DFT results

According to HSE06 with r2SCAN's spin-orbit shift, PtTeS/MoₓW₁₋ₓSe₂ (x = 0.25) bilayer (remark: unreliable, as it has next to no gap) has a computed E_g(Mo₀.₂₅W₀.₇₅Se₂) of 1.74 eV and a computed E_g(PtTeS) of 1.23 eV.